With r2SCAN with HSE06 band edges, we obtain for a Si antisite on the Cu site in Tb3CuSiSe7 [P63, no. 173] (in the growth environment that most promotes this defect) (remark: further charges may be stable) a defect formation enthalpy with the Fermi energy at midgap of 1.47 eV. With r2SCAN with HSE06 band edges, we obtain for Sb incorporated on the Si sublattice in α-quartz SiO2 [P3221, no. 154] (in the growth environment that most promotes this defect) a defect formation enthalpy with the Fermi energy at midgap of 2.43 eV. With r2SCAN+rVV10 with HSE06 band edges, we obtain for P incorporated on the N sublattice in PtN2S2 [C2/m, no. 12] (reservoirs: phases into which the host would decompose) a defect formation enthalpy with the Fermi energy at midgap of 3.15 eV. With r2SCAN with HSE06 band edges, we obtain for Ge on As's site in Ti2Rh2SbAs [Pm] (site 1a at 0.25 0 0.24, in the growth that favours it most) a defect formation enthalpy with the Fermi energy at midgap of -0.24 eV. With r2SCAN with HSE06 band edges, we obtain for Ba on Mg's site in Ba2MgGa2P4 [C2/m] (in the growth that favours it most) (remark: further charges may be stable) a defect formation enthalpy with the Fermi energy at midgap of 0.87 eV. With r2SCAN+rVV10 with HSE06 band edges, we obtain for Ni incorporated on the Bi sublattice in tetradymite-type Bi2TeSe2 (in the growth environment that most promotes this defect) (remark: further charges may be stable) a defect formation enthalpy with the Fermi energy at midgap of 0.88 eV. Calculations on interstitial Cu in Ca4(CN2)N2 [Pnma] (in the growth that favours it most) with r2SCAN with HSE06 band edges (remark: further charges may be stable) yield a defect formation enthalpy with the Fermi energy at midgap of 2.30 eV. With r2SCAN+rVV10 with HSE06 band edges, we obtain for Pm on Cd's site in MgCd2Se2S [Cmc21] (in the growth that favours it most) a defect formation enthalpy with the Fermi energy at midgap of 0.47 eV. With r2SCAN+rVV10 with HSE06 band edges, we obtain for Al incorporated on the Zn sublattice in CsTbZnSe3 [Cmcm, no. 63] (in the growth environment that most promotes this defect) (remark: further charges may be stable) a defect formation enthalpy with the Fermi energy at midgap of -0.03 eV. With r2SCAN with HSE06 band edges, we obtain for N on S's site in Zn2SeS [P3m1] (in the growth that favours it most) a defect formation enthalpy with the Fermi energy at midgap of 1.54 eV. With r2SCAN with HSE06 band edges, we obtain for a N-site vacancy in wurtzite BN (in the growth environment that most promotes this defect) (remark: further charges may be stable) a defect formation enthalpy with the Fermi energy at midgap of 4.46 eV. Calculations on a C antisite on the S site in B2CS [I-42d, no. 122] (in the growth environment that most promotes this defect) with r2SCAN with HSE06 band edges yield a defect formation enthalpy with the Fermi energy at midgap of 1.69 eV. Calculations on In on Cd's site in Cd2GeSiAs4 [I-4] (site 2a at 0 0 0, in the growth that favours it most) with r2SCAN+rVV10 with HSE06 band edges yield a defect formation enthalpy with the Fermi energy at midgap of 0.27 eV. Calculations on Li incorporated on the Hg sublattice in HgCd2Te2Se [Cmc21, no. 36] (in the growth environment that most promotes this defect) with r2SCAN+rVV10 with HSE06 band edges yield a defect formation enthalpy with the Fermi energy at midgap of 0.26 eV. With r2SCAN with HSE06 band edges, we obtain for a Ni antisite on the Mg site in La2MgNiO6 [R-3, no. 148] (in the growth environment that most promotes this defect) a defect formation enthalpy with the Fermi energy at midgap of 0.09 eV. With r2SCAN with HSE06 band edges, we obtain for an O-site vacancy in scheelite YNbO4 (in the growth environment that most promotes this defect) (remark: further charges may be stable) a defect formation enthalpy with the Fermi energy at midgap of 0.01 eV.